Calculated properties

## TiFe2Zn (Fm-3m), double counting: fixed, bands: r2scan, kelvin: 600
r²SCAN+DMFT at 600 K with a fixed double counting results
magnetic ions' share of the states at the poorer edge of the gap by DMFT, taken as 0 if there is no gap or a wide band sets it: 0.00 %

## Mo2Mn3Ge (P63/mmc), double counting: fixed, bands: r2scan, kelvin: 600
r²SCAN+DMFT at 600 K with a fixed double counting results
magnetic ions' share of the states at the poorer edge of the gap by DMFT, taken as 0 if there is no gap or a wide band sets it: 0.00 %

## Ti5TaCo4 (P4/mmm)
PBEsol+DMFT at 600 K with a fixed double counting results
magnetic ions' share of the states at the poorer edge of the gap by DMFT, taken as 0 if there is no gap or a wide band sets it: 0.00 %

## BaMnO2 (Pnma)
PBEsol+DMFT at 600 K results
magnetic ions' share of the states at the poorer edge of the gap by DMFT, taken as 0 if there is no gap or a wide band sets it: 26 %

## YMnAl (Imma)
PBEsol+DMFT at 600 K with a fixed double counting results
magnetic ions' share of the states at the poorer edge of the gap by DMFT, taken as 0 if there is no gap or a wide band sets it: 0.00 %
mean lasting moment of the Mn atoms by DMFT: 3.24 μB

## Ta6Co16Ge7 (Fm-3m)
r²SCAN+DMFT at 600 K with a fixed double counting results
magnetic ions' share of the states at the poorer edge of the gap by DMFT, taken as 0 if there is no gap or a wide band sets it: 0.00 %
mean lasting moment of the Co atoms by DMFT: 0.19 μB

## Co2MnSi (P4/mmm), double counting: fixed, bands: r2scan, kelvin: 600
r²SCAN+DMFT at 600 K with a fixed double counting results
magnetic ions' share of the states at the poorer edge of the gap by DMFT, taken as 0 if there is no gap or a wide band sets it: 0.00 %
mean lasting moment of the Mn atoms by DMFT: 3.20 μB

## TiTa7Fe4Ir6Sn8 (Pmm2)
r²SCAN+DMFT at 600 K with a fixed double counting results
magnetic ions' share of the states at the poorer edge of the gap by DMFT, taken as 0 if there is no gap or a wide band sets it: 0.00 %